monoclinic Hg3 O10 Se1 Te2 (P21) | r2SCAN+rVV10 | elastic stiffness constant C46: 0.4 GPa